Computed values

Crystal & Space group & System & Functional & Remark & Result \\
\hline
CrAu$_{4}$ & I4/m, no. 87 & - & r²SCAN & - & net spin moment 0.00 Bohr magnetons per atom \\
Ba$_{4}$Ti$_{6}$HO$_{13}$ & I4/mmm, no. 139 & - & r²SCAN & - & ΔH$_{f}$ -3.08 eV per atom \\
Ca$_{3}$Pd$_{9}$B$_{2}$As & P-3m1, no. 164 & - & r²SCAN & - & reflectivity at 450 nm 47 %; reflectivity at 550 nm 55 %; reflectivity at 633 nm 52 %; reflectivity at 650 nm 52 % \\
Ta2Co3Ru & P63/mmc & - & r²SCAN & - & tantalum 5d occupation number per atom 4.0; mean energy of the filled tantalum 5d states measured from the Fermi level -2.73 eV; cobalt 3d occupation number per atom 7.8; mean energy of the filled cobalt 3d states measured from the Fermi level -2.56 eV; ruthenium 4d occupation number per atom 7.3; mean energy of the filled ruthenium 4d states measured from the Fermi level -3.40 eV \\
Mg$_{5}$O$_{4}$(OH)$_{2}$ & P-3m1, no. 164 & - & r2SCAN+rVV10 & - & layer exfoliation energy 32.2 meV/Å^2; energy cost per atom of exfoliating a layer 19 meV per atom; exfoliation energy from a more stable stacking 40.1 meV/Å^2; monolayer ionization energy 3.82 eV; 1L electron affinity 0.57 eV \\
MoTiWB metallic glass (atomic ratio Mo:Ti:W:B = 54:10:6:30) & - & - & r²SCAN & a learned potential made the glass & c$_{v}$ (harmonic, 500 K) 0.327 J/g·K; c$_{v}$ (harmonic, 600 K) 0.334 J/g·K \\
LuScO2 & R-3m & (11-20) surface, 3.5 Å film & PET-OMat-S (machine-learned potential) & - & surface energy 0.93 J m⁻² \\
ThNi$_{2}$Al$_{3}$ & P6/mmm, no. 191 & - & r²SCAN & - & unscreened Drude plasma energy 4.85 eV; lowest of the three principal unscreened plasma energies 4.45 eV; lowest plasmon frequency 15.29 eV; fraction of incident sunlight absorbed by an opaque specimen 43 %; visible transmittance T$_{vis}$ at a film thickness of 10 nm 25 %; spectral extent of optical hyperbolicity 0.00 eV \\
Fe5Pt3PdNi & P4mm & (110) surface, 7.5 Å film & PBEsol & - & work function Φ 4.96 eV \\
P4/mmm Sr2Nb5O9(001) on P63/mmc Hf3Al3C5(0001) & - & - & r2SCAN+rVV10 & - & interface separation energy 2.10 J m⁻²; shortest nearest-neighbor distance across the interface 1.88 Å; contact potential difference -0.31 eV \\
Ni$_{2}$PtCu & I-4m2, no. 119 & - & r²SCAN & - & average Bader charge of Ni 0.23 e; average Bader charge of Pt -0.70 e; average Bader charge of Cu 0.23 e \\
BaSrZn$_{3}$ & Cmcm, no. 63 & - & r2SCAN+rVV10 & - & abs(C$_{Q}$) for Sr 15.1 MHz; position of the highest-frequency peak in the strontium NQR spectrum 2.52 MHz \\